First-principles data

Task: estimate the r2SCAN+U result for monoclinic Cu2NiSiO5 (C2/c) (temperature: 300, grain: 20) (remark: without scattering by spins).
Answer: lattice thermal conductivity along the most conductive direction at room temperature (BTE, r2SCAN+U) 3.81 W/m-K, orientation-averaged κ_ph at room temperature with all elements monoisotopic (Boltzmann transport, r2SCAN with a Hubbard U correction) 2.66 W/m-K, κ_ph,a (300 K, r2SCAN+U BTE) 2.27 W/m-K, r2SCAN+U phonon thermal conductivity in the b direction at room temperature from the Boltzmann transport equation 1.87 W/m-K and phonon thermal conductivity in the c direction at room temperature from the BTE with r2SCAN+U force constants 3.57 W/m-K

Q: What does r2SCAN+U give for RhWO4 (Cmmm) (temperature: 300) (remark: without scattering by spins)?
A: The lattice thermal conductivity along the most conductive direction at room temperature (BTE, r2SCAN+U) is 74.57 W/m-K, the orientation-averaged κ_ph at room temperature with all elements monoisotopic (Boltzmann transport, r2SCAN with a Hubbard U correction) is 42.19 W/m-K, the κ_ph,a (300 K, r2SCAN+U BTE) is 22.47 W/m-K, the r2SCAN+U phonon thermal conductivity in the b direction at room temperature from the Boltzmann transport equation is 28.28 W/m-K and the phonon thermal conductivity in the c direction at room temperature from the BTE with r2SCAN+U force constants is 74.57 W/m-K.